Simulation summary

Q: What does PET-OMat-S (machine-learned potential) give for SrGeS2 [P4/mmm]?
A: The unit cell volume is 97.76 Å³ and the number of atoms in the cell is 4.

Task: estimate the SevenNet-0 (machine-learned potential) result for Co2Cu [I4/mmm] (remark: doubtful: it relaxed to a cell whose proportions differ from the given one's by over 8%).
Answer: cell volume V 67.07 Å³ and number of formula units Z 2

Q: What does r2SCAN meta-GGA give for Sr2CrSbO6 [R-3]?
A: The unit-cell volume (hexagonal axes, Z = 3) is 366.9 Å³.

Task: estimate the PET-OMat-S (machine-learned potential) result for PbSn2SeTe2 [P21/m].
Answer: unit cell volume 383.3 Å³ and number of atoms in the cell 12